Simulation summary

With SevenNet-l3i5 (machine-learned potential), we obtain for SrCu2O3 (strontium copper oxide) in Cmmm a cell volume V (12 atoms) of 163.2 Å³ and a volume per atom of 13.60 Å³.

Calculations on Po in P3221 with SCAN+rVV10 (remark: doubtful: it relaxed to a cell whose proportions differ from the given one's by over 8%) yield a unit-cell volume (3 atoms) of 106.0 Å³ and a volume per atom of 35.33 Å³.

With revPBE+D3, we obtain for Ba6Ge25 (barium germanide) in P4132 a cell volume V of 3053 Å³ and a number of atoms in the cell of 124.

Calculations on SiS2 in Fdd2 with PBEsol yield a unit cell volume (72 atoms) of 1813 Å³.

With r2SCAN+U+rVV10, we obtain for CuTeCl5 in P4/n a cell volume V (14 atoms) of 353.9 Å³.

Calculations on fergusonite NbLaO4 in C2/c with r2SCAN yield a volume of the conventional unit cell (24 atoms) of 335.8 Å³ and a volume per atom of 13.99 Å³.

Calculations on L12 ZrAl3 in Pm-3m with LDA yield a volume of the conventional unit cell (4 atoms) of 66.16 Å³.

Calculations on BaB2PbO6 in R-3 with r2SCAN+D3(BJ) yield a conventional cell volume (hexagonal axes, 30 atoms) of 408.9 Å³.

Calculations on Na2K2Se3S3 in P21 with r2SCAN+rVV10 yield a volume of the unit cell of 503.2 Å³ and a number of formula units Z of 2.

With WC, we obtain for Sn3SeTe2 in I4/mmm a cell volume V (12 atoms) of 361.1 Å³.

Calculations on Sn2CGe in P-4m2 with PET-OMat-S (machine-learned potential) yield a cell volume of 90.58 Å³ and a number of formula units Z of 1.

With PBEsol, we obtain for Zn2HgTe3 (zinc mercury telluride) in I212121 a unit cell volume of 643.6 Å³, a number of atoms in the cell of 24 and a volume per atom of 26.82 Å³.

With r2SCAN+U, we obtain for AuV3O6 (gold vanadium oxide) in Pmn21 a cell volume V (80 atoms) of 885.6 Å³ and a volume per atom of 11.07 Å³.

With HSE06, we obtain for Y4CuO7 (yttrium copper oxide) in C2/m a unit cell volume (Z = 2) of 308.4 Å³ and a volume per atom of 12.85 Å³.

With r2SCAN, we obtain for D022 Al3Ti a volume of the unit cell (Z = 2) of 125.6 Å³.

With LDA, we obtain for A15 Nb3Ge in Pm-3n a cell volume V (8 atoms) of 129.6 Å³.

With r2SCAN, we obtain for La4YMg2 intermetallic in R-3m a unit cell volume (hexagonal axes, Z = 3) of 702.9 Å³.

With r2SCAN, we obtain for CuAu-I Ga0.5Al0.5As a unit cell volume of 91.71 Å³ and a number of atoms in the cell of 4.

Calculations on HfTiZrSn intermetallic in P4mm with SOGGA yield a conventional cell volume of 80.01 Å³ and a number of formula units Z of 1.

Calculations on TiSi (titanium silicide) in Cmmm with PET-OMat-S (machine-learned potential) yield a cell volume V (4 atoms) of 58.45 Å³.

With LAK, we obtain for Zn2LaSi2 in P4/mmm a cell volume of 96.25 Å³ and a number of atoms in the cell of 5.

Calculations on NbRuCo2 intermetallic in Amm2 with PBEsol yield a unit-cell volume of 200.7 Å³, a number of formula units Z of 4 and a volume per atom of 12.55 Å³.

With HSE06, we obtain for SrSbVO5 in P-1 a unit cell volume (16 atoms) of 259.7 Å³ and a volume per atom of 16.23 Å³.

Calculations on TlAu4I5 (thallium gold iodide) in Cmm2 with r2SCAN+rVV10 yield a cell volume (Z = 2) of 662.2 Å³.